| crystal | space group | functional | remark | result |
|---|---|---|---|---|
| Zr2AsP | R3m | r²SCAN | doubtful | phonon-limited resistivity at 300 K 45.2 μΩ cm |
| Ca2AlTaO6 | R-3 | r²SCAN | - | theoretical band gap 4.68 eV |